Simulation summary

Within PBEsol, AgBaSi3 [I4mm, No. 107] is found to have a lowest optical phonon at the zone centre (negative if imaginary) of 109.0 cm⁻¹, a resistivity from phonons at 300 K (in the basal plane) of 12.66 μΩ cm, a resistivity from phonons at 300 K (along c) of 64.59 μΩ cm, an electron-phonon coupling constant λ of 0.357 and an electrons' mean free path at 300 K of 11.43 nm.
Within PET-MAD-S 1.6 (machine-learned potential), SnCdPb2S4 [Pmm2, No. 25] is found to have a lowest optical phonon at the zone centre (negative if imaginary) of -100.4 cm⁻¹.
Within HSE06, Ag4HfSc [P4/mmm, No. 123] is found to have a lowest optical phonon at the zone centre (negative if imaginary) of 84.64 cm⁻¹.
Al2GeO5 [Cmcm] was studied in rigid-ion Morse (force field) (remark: doubtful: it relaxed to a cell whose proportions differ from the given one's by over 8%), where its lowest optical phonon at the zone centre (negative if imaginary) equals 100.7 cm⁻¹.
Within r2SCAN, ordered Ga0.5Al0.5N [Pmmn, No. 59] is found to have a lowest optical phonon at the zone centre (negative if imaginary) of 169.4 cm⁻¹, a mean lattice thermal conductivity at 300 K of 19.01 W/(m K) and a mean lattice thermal conductivity at 300 K with a single isotope of each element of 19.13 W/(m K).
GaCuSr [P4/nmm, No. 129] was studied in MACE-MPA-0 (machine-learned potential), where its lowest optical phonon at the zone centre (negative if imaginary) equals 21.11 cm⁻¹.
SnTiS2Se2 [P-3m1, No. 164] (on the lattice of TiPtS2Se2) was studied in r²SCAN+D3(BJ), where its lowest optical phonon at the zone centre (negative if imaginary) equals 41.75 cm⁻¹.
Ba2CdO3 [I4/mmm] was studied in SevenNet-l3i5 (machine-learned potential), where its lowest optical phonon at the zone centre (negative if imaginary) equals -152.2 cm⁻¹.
Within PET-OMAD-S (machine-learned potential), RbLiGa2S4 [I-4] (+1% biaxial strain in the (100) plane) is found to have a lowest optical phonon at the zone centre (negative if imaginary) of 57.96 cm⁻¹.
Within PBEsol, Mo5Hf [Cmmm, No. 65] is found to have a lowest optical phonon at the zone centre (negative if imaginary) of 153.9 cm⁻¹.
Within r2SCAN, V2MoO8 [Cmm2] (+2% biaxial strain in the (001) plane) is found to have a lowest optical phonon at the zone centre (negative if imaginary) of -205.4 cm⁻¹, a mean electronic relative permittivity of 6.071 and a long-wavelength refractive index (mean over directions) of 2.464.
Within PET-OMat-S (machine-learned potential), GaBa [R-3m, No. 166] (+3% uniaxial strain along [11-20]) is found to have a lowest optical phonon at the zone centre (negative if imaginary) of 23.14 cm⁻¹.
Mg2Sc2MoWO8 [C2/m] (+1.5% uniaxial strain along [010], other dimensions held) was studied in HSE06 (remark: not the ground state), where its lowest optical phonon at the zone centre (negative if imaginary) equals -209.1 cm⁻¹.
Bi2ScSbS6 [P1, No. 1] (-1.2% uniaxial strain along [001]) was studied in PBEsol, where its lowest optical phonon at the zone centre (negative if imaginary) equals 35.69 cm⁻¹, its mean electronic relative permittivity equals 11.37 and its long-wavelength refractive index (mean over directions) equals 3.372.
Within PBEsol, VHf2N3 [Immm, No. 71] is found to have a lowest optical phonon at the zone centre (negative if imaginary) of 109.9 cm⁻¹.
Within PBEsol, Cu5Co [P4/mmm, No. 123] is found to have a lowest optical phonon at the zone centre (negative if imaginary) of 92.21 cm⁻¹.